Calculated properties

SrPt4Ge2 in P42/mnm, neutral Sr vacancy, 28-atom cell, from the pure elements / TM (remark: doubtful: it includes the strain energy of another functional's geometry) / formation energy: 3.33 eV
monoclinic HfU₂K₂S₆ in C2/m / HSE / theoretical band gap: 0.48 eV
rhombohedral Pt₃Fe₃Mn₂ in R3̄m, cell parameters taken from Mn₂Fe₃Co₃ / GGA-PBEsol / mean distance to the nearest neighbour: 2.332 Å / mean distance from the Pt site to its 12 nearest neighbours: 2.467 Å
rhombohedral ordered ScSe₀.₅S₀.₅ in R3̄m / HSE / theoretical band gap: 0.00 eV
monoclinic Al₃YN₄ in Cm / HSE / electronic permittivity: 4.82 / refractive index: 2.20 / birefringence: 0.066 / reflectance below the gap: 0.140 / electronic polarisability: 13.1 Å³ per formula unit
tetragonal SrBa₂B₁₈ in P4/mmm / r²SCAN / bulk over shear modulus: 1.14 / longitudinal sound speed: 9.00 km/s / transverse sound speed: 5.72 km/s / mean sound speed: 6.29 km/s / Debye temperature: 844 K / minimum lattice thermal conductivity: 2.3 W/(m K)
orthorhombic MgSr₂P₂ in Cmc2₁ / r²SCAN+rVV10 / gap slope with pressure: -24.2 meV/GPa / theoretical gap slope with log volume: 1.17 eV / theoretical least direct gap slope with log volume: 0.54 eV / hydrostatic bulk modulus: 48.2 GPa
TaMo3 in Fm-3m / WC / lowest optical phonon at the zone centre (negative if imaginary): 190.1 cm⁻¹
PtOF2 in Pca21, holes / HSE06 with spin–orbit coupling (remark: The holes are so heavy that they may hop rather than move in bands, which the calculation assumes) / highest power factor over relaxation time (300 K): 7.2 ×10¹⁰ W/(m K² s) / highest power factor over relaxation time (600 K): 10 ×10¹⁰ W/(m K² s) / highest power factor over relaxation time (900 K): 11 ×10¹⁰ W/(m K² s)
rhombohedral Ga₅In₂As₆Sb in R3m / HSE / theoretical smallest direct gap: 0.318 eV
AlN (0001) contacted by α-FeSi₂ / r²SCAN / interface energy: 1.65 J/m²
BaGa2UBr8 in P2/m / r²SCAN+U / electron mass (at 10° from a): 8.3 m_e / electron mass (at 10° from the normal to the ab plane): 38 m_e
hexagonal tripotassium nitride (K₃N) in P6₃/mcm, P at the N position (PN), 1 out of 6 / r²SCAN / lattice constant a: 7.576 Å / lattice constant c: 7.655 Å / mean distance from the doped site to its 6 nearest neighbours: 3.133 Å / change in volume per atom: 1.783 %
rhombohedral PuPt₃Rb₂O₁₂ in R3̄m / r²SCAN / volume: 15.0 Å³ per atom
trigonal Nd₂ONBr in P3m1 / r²SCAN / volume: 21.0 Å³ per atom
KAgH3 in I4/mmm / GW (G₀W₀@r²SCAN) / theoretical smallest direct gap: 1.144 eV